When RbNbB$_{2}$O$_{6}$ in Pmn2$_{1}$ is calculated with r2SCAN with independent particles and HSE06's gap, where absorption reaches 1 per μm (remark: by direct transitions alone, 0.64 eV above the indirect gap), the E(α = 1 μm⁻¹) is 5.47 eV.